InAs at +2% strain by VASP (mBJ) => radiative coefficient B 0.238 10⁻¹⁰ cm³/s, base-10 logarithm of the direct electron Auger coefficient -26.32 cm⁶/s, lowest indirect valley (X or L) energy above the direct valley 1.07 eV